Simulation summary

Calculations on La₂PtNiB₂N₂ [P4̄m2, tetragonal] with DFT (PBEsol) yield a volume of the conventional unit cell of 107.1 Å³ and a number of formula units Z of 1.
With DFT (LDA), we obtain for PbGe₅ [P2₁, monoclinic] a conventional cell volume (Z = 2) of 261.7 Å³ and a volume per atom of 21.81 Å³.
With SevenNet-l3i5 (machine-learned potential), we obtain for RbNaSe [F4̄3m, cubic] a unit cell volume (Z = 4) of 437.4 Å³.
With DFT (r2SCAN), we obtain for InBiSe₂ [R3̄m, rhombohedral] a conventional cell volume (hexagonal axes) of 344.4 Å³ and a number of formula units Z of 3.
With DFT (r2SCAN), we obtain for CaNi₄B [P6/mmm, hexagonal] a cell volume V of 146.2 Å³ and a number of atoms in the cell of 12.
Calculations on IrNi7Si8 [Cm] with PW91 yield a volume of the conventional unit cell (Z = 2) of 406.0 Å³.
With r2SCAN+rVV10, we obtain for Sr₂HgAs₂ [Pmmn, orthorhombic] a volume of the unit cell of 283.6 Å³, a number of atoms in the cell of 10 and a volume per atom of 28.36 Å³.
With MACE-MPA-0+D3(BJ) (machine-learned potential), we obtain for LiCaHSnO₄ [P2₁, monoclinic] a unit cell volume (16 atoms) of 201.1 Å³.
With DFT (PBE), we obtain for Sn₂SiGe₃ [P3m1, trigonal] a volume of the unit cell of 167.0 Å³ and a number of atoms in the cell of 6.
With DFT (r2SCAN), we obtain for lanthanum monoxide (LaO) [F4̄3m, cubic] a volume of the conventional unit cell of 180.7 Å³, a number of atoms in the cell of 8 and a volume per atom of 22.59 Å³.
Calculations on HoIr [Pm3̄m, cubic] with HSEsol yield a unit cell volume (2 atoms) of 37.70 Å³ and a volume per atom of 18.85 Å³.
Calculations on Li₂PbGeSe₂S₂ [Fmm2, orthorhombic] with r2SCAN+SOC yield a unit cell volume of 716.9 Å³ and a number of formula units Z of 4.
With r2SCAN+D3(BJ)-ATM, we obtain for Ga₂AsSb [P3m1, trigonal] a unit cell volume of 305.8 Å³, a number of formula units Z of 3 and a volume per atom of 25.48 Å³.
Calculations on sodium hydride (NaH) [Fm3̄m, cubic] with r2SCAN+D3 yield a unit-cell volume (Z = 4) of 106.5 Å³.
With OFR2, we obtain for K₃Ag₃Sb₂ [R3̄m, rhombohedral] a volume of the unit cell (hexagonal axes, 24 atoms) of 715.7 Å³.
Calculations on MgYAu₂Cd₂ [P3̄m1, trigonal] with DFT (r2SCAN) yield a unit-cell volume (6 atoms) of 126.9 Å³ and a volume per atom of 21.16 Å³.
With MS1, we obtain for Hf₂SiGeO₈ [I4̄m2, tetragonal] a volume of the unit cell of 267.8 Å³, a number of formula units Z of 2 and a volume per atom of 11.16 Å³.
Calculations on silver aluminum selenide (AgAlSe₂) [P4̄m2, tetragonal] with hybrid DFT (HSE06) yield a unit cell volume of 98.90 Å³, a number of formula units Z of 1 and a volume per atom of 24.73 Å³.
Calculations on CaRu₂BSi₂ [P4/mmm, tetragonal] with PET-OMAD-S (machine-learned potential) yield a volume of the unit cell (6 atoms) of 88.53 Å³.
Calculations on CsCl-type LaAg with DFT (r2SCAN) yield a unit cell volume (Z = 1) of 55.58 Å³.
With r2SCAN+U, we obtain for Ba₅Fe₃W₂O₁₅ [C2/m, monoclinic] a conventional cell volume of 1336 Å³ and a number of formula units Z of 4.
Calculations on HfGe₃S₂Se₆ [Pm, monoclinic] with r2SCAN+D3(BJ) yield a unit cell volume (12 atoms) of 277.1 Å³.
With r2SCAN+rVV10, we obtain for GaAlPSb [P3m1, trigonal] a unit-cell volume of 98.04 Å³ and a number of formula units Z of 1.
With DFT (r2SCAN), we obtain for SiGe [P6₃/mmc, hexagonal] a unit cell volume of 71.45 Å³, a number of formula units Z of 2 and a volume per atom of 17.86 Å³.
Calculations on CdGa₂Sb₂Te [Imm2, orthorhombic] with DFT (r2SCAN) yield a cell volume V of 370.1 Å³ and a number of formula units Z of 2.
With DFT (r2SCAN), we obtain for Zn₃CdAs₄O₁₄ [P1, triclinic] a volume of the conventional unit cell of 272.3 Å³ and a number of formula units Z of 1.
With DFT (r2SCAN), we obtain for HfTe₃O₈ [Ia3̄, cubic] a unit cell volume of 1465 Å³ and a number of atoms in the cell of 96.
With WC, we obtain for Hf₃NbFe₄ [P4/mmm, tetragonal] a cell volume V (8 atoms) of 118.2 Å³.
Calculations on Sr₂MgAl [P4mm, tetragonal] with r2SCAN-L yield a cell volume V (4 atoms) of 137.0 Å³.
Calculations on YFeCo [Imma, orthorhombic] with DFT (r2SCAN) yield a unit-cell volume (12 atoms) of 193.4 Å³.
With DFT (PBE), we obtain for CoMn₃B₂ [Fmm2, orthorhombic] a unit-cell volume (24 atoms) of 211.3 Å³.
With DFT (r2SCAN), we obtain for In₃GaAlAs₅ [R3m, rhombohedral] a cell volume V (hexagonal axes) of 785.2 Å³ and a number of formula units Z of 3.